formula; symmetry; case; measured; functional; calculated band gap [eV]
gallium phosphide (GaP); -; on the lattice of GaAs; unstrained GaP (zinc blende, F-43m): band gap 2.26 eV (indirect); HSE06@PBE; 1.66
Li3RbCl4; No. 47; -; -; HSE06; 6.40
SnSi3C2Ge2; Pm; +1.5% shear strain between [001] and [010]; -; GFN1-xTB (tight binding); 0.00
thorium pyrophosphate (ThP2O7); No. 148; start: r²SCAN; -; GW (G₀W₀@r²SCAN); 8.58
LaCN2Cl; No. 11; -; -; DD-r²SCANH with spin-orbit coupling; 5.48
cubic FeVSb; -; at 6 GPa; -; HSE06; 1.38
thorium oxycarbonate (ThO(CO3)); No. 25; -; -; HSE06; 5.55
TlMn2AsTe; No. 107; -; -; r²SCAN; 0.82
InPtTiLi; No. 216; -; -; r²SCAN; 1.12
TlKO2; No. 166; -; -; HSE06; 2.08
Gd2BrCl3; No. 156; -; -; r²SCAN; 0.55
Al2Ga2Se3S; No. 156; at 6 GPa; -; PBE+D3(BJ); 0.62